Computed values

Compound; Symmetry; Method; Mean density of states in a window of roughly ±0.2 eV centred on E_F [states/eV per atom]; Electron spin polarization in an energy window around E_F [%]; Largest atomic spin magnetic moment [Bohr magnetons]
FeNi2; P2/m, monoclinic; WC; 0.891; -64.62; 2.688